1. Rb4K4Pt [I4/m]: r2SCAN, for the best-conducting or the mean polarisation ħω at interband Im ε = 1 (best-conducting or mean polarization) 1.75 eV, lowest plasmon energy (best-conducting or mean polarization) 2.21 eV